Calculated properties

Cs1 I6 Li2 Sc1 (space group R-3) was studied in r²SCAN+rVV10, where its per-atom electron population of the occupied Cs(5p) states equals 6.0, its occupied Cs 5p band center relative to the valence band maximum equals -7.61 eV, its per-atom electron population of the occupied Sc(3d) states equals 1.6, its per-atom electron population of the occupied I(5p) states equals 5.5 and its occupied I 5p band center relative to the valence band maximum equals -1.38 eV.

Within r2SCAN meta-GGA, Ag2 Al1 Mg1 (space group P4/mmm) is found to have a per-atom electron population of the occupied Ag(4d) states of 9.8, an occupied Ag 4d band center relative to the Fermi level of -5.96 eV, a per-atom electron population of the occupied Al(3p) states of 2.7 and an occupied Al 3p band center relative to the Fermi level of -3.98 eV.